β-Mo2N, neutral Mo vacancy defect, Mo-rich
functional: r2SCAN
formation energy: 0.69 eV

orthorhombic H2HgNCl [Pmma], neutral N self-interstitial, 40 atoms per supercell, pure elements as reference
functional: LDA
remark: doubtful: it includes the strain energy of another functional's geometry
formation energy: 2.01 eV

CdZn3Se4 [P-43m], neutral Cd vacancy, Cd-rich
functional: r2SCAN
formation energy: 3.59 eV

trigonal ordered Hf0.25Zr0.75P [P3m1], neutral P vacancy defect (site 4 of 4), 32 atoms per supercell, pure elements as reference
functional: r2SCAN+D3(BJ)
formation energy: 4.34 eV